Simulation summary

At the r2SCAN+rVV10 level, orthorhombic HfPbSe$_{3}$ (Pnma) shows a conventional cell volume (Z = 4) of 534.4 Å³.
According to r2SCAN meta-GGA, cubic PtK$_{2}$H$_{6}$ (Fm-3m) has a conventional cell volume (36 atoms) of 534.2 Å³.
According to PET-OMAD-S (machine-learned potential), Cu2ZrTe3 (C2/m) has a conventional cell volume of 580.0 Å³ and a number of formula units Z of 4.
At the rVV10 level, triclinic C$_{7}$H$_{5}$Br$_{2}$NO$_{2}$ (P-1) shows a conventional cell volume of 406.9 Å³ and a number of formula units Z of 2.
At the r2SCAN meta-GGA level, monoclinic Ni$_{2}$Mg$_{7}$CaO$_{10}$ (C2/m) shows a conventional cell volume of 773.6 Å³ and a number of formula units Z of 4.
At the rev-vdW-DF2 level, trigonal PbGe$_{2}$SnTe$_{5}$ (P3m1) shows a conventional cell volume (9 atoms) of 271.5 Å³.
At the r2SCAN meta-GGA level, trigonal Li$_{3}$FrS$_{2}$ (P-3m1) shows a conventional cell volume of 202.2 Å³ and a number of formula units Z of 1.
At the r2SCAN+rVV10 level, In7As5S3 (P3m1) shows a conventional cell volume of 404.1 Å³, a number of formula units Z of 1 and a volume per atom of 26.94 Å³.
At the MACE-MPA-0+D3(BJ) (machine-learned potential) level, tetragonal Mg$_{2}$SSe (P-4m2) shows a conventional cell volume of 97.38 Å³, a number of formula units Z of 1 and a volume per atom of 24.34 Å³.
According to PET-MAD-S 1.6 (machine-learned potential), orthorhombic ThGe$_{2}$ (Cmcm) has a conventional cell volume (Z = 4) of 282.4 Å³.
At the EAM (force field) level, Ti7Fe5Co (Cm) shows a conventional cell volume of 374.5 Å³, a number of atoms in the cell of 26 and a volume per atom of 14.40 Å³.
At the r2SCAN meta-GGA level, Zr3Co4Si4 (Immm) shows a conventional cell volume of 310.6 Å³, a number of formula units Z of 2 and a volume per atom of 14.12 Å³.
At the r2SCAN meta-GGA level, MgBeSi2N4 (Pc) shows a conventional cell volume of 152.0 Å³ and a number of formula units Z of 2.
According to r2SCAN+rVV10, cubic TaTl$_{3}$Se$_{4}$ (I-43m) has a conventional cell volume of 488.0 Å³ and a number of atoms in the cell of 16.
At the DFT (PBEsol) level, cubic RbCdF3 (Pm-3m) shows a conventional cell volume of 86.47 Å³ and a number of atoms in the cell of 5.
At the DFT (PBEsol) level, Ni2AsBr (P-6m2) shows a conventional cell volume (Z = 1) of 62.94 Å³.